Computed values

MoTe₂ (R3m), temperature: 900, bands: hse06, doping: 21; Boltzmann transport at a constant relaxation time (r2SCAN's bands fitted to HSE06's, with spin-orbit coupling); Seebeck coefficient at 900 K and a hole concentration of 10²¹ cm⁻³ in the constant relaxation time approximation 157 uV/K; inertial (conductivity) effective mass at 10²¹ holes/cm³ and 900 K 1.29 mₑ; Nv*K* (p = 10²¹ cm⁻³, T = 900 K) 2.2; p-type PF_max (900 K, τ = 10 fs) 53.9 μW/(cm K²); p-type PF_max (best axis, 900 K, τ = 10 fs) 77.6 μW/(cm K²); ratio of the maximum p-type power factor along the best axis to the worst-axis power factor at the same carrier concentration and 900 K 11.1
SrInGe (P6₃/mmc); r2SCAN meta-GGA; electric field gradient Vzz at In 4.60 ×10²¹ V/m²; quadrupole asymmetry parameter for indium 0.00; magnitude of e²qQ/h at the In site 85.9 MHz; frequency of the uppermost In NQR line 14.3 MHz; electric field gradient Vzz at Ge -2.71 ×10²¹ V/m²; quadrupole asymmetry parameter for germanium 0.00
hexagonal Ni₃N(0001)/cubic KMgF₃(100) contact; r2SCAN+rVV10 with HSE06 band edges (remark: this method failed a lab check: a barrier's change between two metals on one substrate); n-type Schottky barrier height 4.29 eV; p-type Schottky barrier height 5.51 eV
PtIn₆Ga₂O₈ (Fm3̄m); r2SCAN with spin–orbit coupling (remark: The undoped crystal's own electrons and holes change the coefficient by 10 μV/K or more up to 10¹⁸ per cm³ at 600 K and up to 10¹⁹ at 900 K, and the second set's often at heavier doping and lower temperature too. Those values, of which some even have their sign reversed, hang on the gap, and on giving electrons and holes the same relaxation time. r2SCAN usually makes a gap too narrow. HSE06 gives these bands a gap of 1.47 eV; The holes are so heavy that they may hop rather than move in bands, which the calculation assumes); Seebeck coefficient at zero doping and T = 600 K -624 uV/K; Seebeck coefficient at zero doping and T = 900 K -410 uV/K
ZrMo₂Al₄ (I4/mmm); r2SCAN meta-GGA; mean Zr Bader volume 16.1 Å³; mean Mo Bader volume 21.8 Å³; mean Al Bader volume 13.8 Å³
Bi₂FeTiO₆ (Pm); r2SCAN+U; distance to the convex hull 46 meV/atom; calculated density 7.30 g/cm^3; formation energy E_f calculated with spin–orbit coupling (SOC) -1.874 eV per atom
BaZn₂Si₂O₇ (Cmcm), N replacing O, site 8g at 0.19 0.97 0.25; r2SCAN with HSE06 band edges; emission linewidth at 300 K for electron capture by the 0 charge state 0.75 eV
C₁₁H₆As₂Fe₃O₉ (Cmc2₁); r2SCAN+rVV10; 4s-projected electron count per As site in the occupied bands 1.5; barycentre of the filled part of the As 4s band referenced to the valence band edge Ev -10.45 eV; 4p-projected electron count per As site in the occupied bands 3.2; barycentre of the filled part of the As 4p band referenced to the valence band edge Ev -2.54 eV; 2p-projected electron count per O site in the occupied bands 4.4; barycentre of the filled part of the O 2p band referenced to the valence band edge Ev -6.15 eV
CuAuGa (I4mm); r2SCAN meta-GGA; 400–700 nm absorption cross section per volume of a sphere in water in the small-particle limit 19 μm²/μm³; 700–1350 nm absorption cross section per volume of a sphere in water in the small-particle limit 2.3 μm²/μm³
Ta₃In (Pm3̄n); r2SCAN meta-GGA; DOS within ~0.2 eV of EF 1.383 states/eV per atom
NaMg₂InF₈ (Cmmm); r2SCAN shifted to the HSE06 gap; refractive index for 589 nm light polarised parallel to the a-axis 1.41; refractive index along the b axis at 589 nm 1.40; real part of the refractive index for E ∥ c at 589 nm 1.42
Ag2CdSiSe3S (Cm), Co on Cd's site, in the growth that favours it most; r2SCAN+rVV10 with HSE06 band edges (remark: further charges may be stable); formation energy with the Fermi level at midgap 0.53 eV
Ba3TaAs3O (Pnma); r2SCAN+rVV10; magnitude of e²qQ/h at the O site 0.232 MHz; frequency of the uppermost O NQR line 0.068 MHz
RbMnPuSe₃ (P2₁/m); r2SCAN+rVV10; mean atomic volume 30.8 A^3/atom
rhombohedral SnSb₂Te₄(0001)/mullite-type Bi₂Al₄O₉(010) interface; r2SCAN+rVV10; work per unit area to separate the interface into two free surfaces 0.168 J/m^2; shortest interfacial contact distance 3.43 Å; interface dipole 0.0997 eV
InGaZnO₄ (P2/m), complex formed by a missing In atom and Sn replacing In, an ordered alloy; HSE06 hybrid DFT; metastable trap level Et − Ev (0/-) 0.78 eV; metastable trap depth Ec − Et (0/-) 2.21 eV
TaW₂B₆ (R3̄m), -1% uniaxial strain along [11-20]; r2SCAN meta-GGA; mean atomic volume 8.9 A^3/atom
ordered Cd₀.₄Zn₀.₆S (C2); HISS; theoretical energy band gap 3.19 eV
IrO2F (Cc), at 300 K; r2SCAN meta-GGA (remark: metallic, and in good metals electrons carry most of the heat; the lattice part leaves out scattering by electrons, so may be too high); a-axis lattice thermal conductivity 20 W/m·K; κL along b 18 W/m·K; lattice thermal conductivity along the c axis 25 W/m·K
a-W₇₉N₂₁; r2SCAN meta-GGA (remark: a learned potential made the glass; some cells are partly ordered; this method failed its lab check); thermal conductivity k at 300 K 4.85 W/m·K; thermal conductivity due to electrons at 300 K 4.29 W/m·K; phonon thermal conductivity at 300 K 0.56 W/m·K
Rb₂Ag₂ThS₄ (C2/m); r2SCAN+rVV10; DOS effective mass md* of the conduction band 0.81 mₑ; effective DOS Nc (T = 300 K) 1.8e+19 cm⁻³; E_CB2 − E_CB1 0.34 eV; mh 1.2 mₑ; DOS effective mass m*_DOS (holes) 2.6 mₑ; effective density of states in the valence band at 300 K 1.1e+20 cm⁻³
rhombohedral LiNbO₃ (R3c), lithium–niobium anti-site defect pair, charge: 0; r2SCAN meta-GGA; defect formation energy E_form of a closely spaced antisite pair 1.86 eV
NaPt₂Se₃ (P3̄m1); r2SCAN+rVV10; calculated density 8.11 g/cm^3; E_hull (compound itself excluded from the hull) -10 meV/atom; cohesive energy of the solid 4.22 eV per atom
amorphous SiO2/largely crystalline HfO2 with an oxide layer of 50% Lu and 50% Nd; r2SCAN with HSE06's opening (remark: a learned potential made the glass; 4f levels left out); theoretical band gap of the slab 5.072 eV
ordered In₀.₂₅Ga₀.₇₅P₀.₅Sb₀.₅ (P4̄m2), neutral P-on-Sb antisite defect, 32-atom cell, from the pure elements; DFT-LDA (remark: doubtful: it includes the strain energy of another functional's geometry); defect formation energy -0.19 eV
KPt2AgAu2 (Cmmm); r2SCAN meta-GGA; bulk modulus B0 81 GPa
Fe₄Zn (Fmmm); r2SCAN meta-GGA; bulk modulus B0 152 GPa
Zr₂Cu₅Zn₁₂ (R3̄m); r2SCAN meta-GGA; hyperbolic bandwidth 0.00 eV; average imaginary part of the interband relative permittivity (800–2500 nm) 53
Fe₂Pt₃Ni (P4/mmm), (101)-oriented surface, 10.4 Å film; DFT (PBEsol); magnetic moment 1.29 μ_B/atom
R-3 CaSnO3(0001) on P63mc BeO(0001)A; r2SCAN+rVV10; work per unit area to separate the interface into two free surfaces 2.67 J/m^2; shortest interfacial contact distance 1.85 Å; interface dipole -4.24 eV
HfNbCr4 (F-43m), +1.5% biaxial strain in the (110) plane; MACE-MPA-0 (machine-learned potential) (remark: without LO-TO splitting); highest Γ-point phonon frequency 291 cm⁻¹
Y₈SiTe₄S₃ (R3̄m); r2SCAN+rVV10; density of states at the Fermi level with spin-orbit coupling 0.40 per eV per atom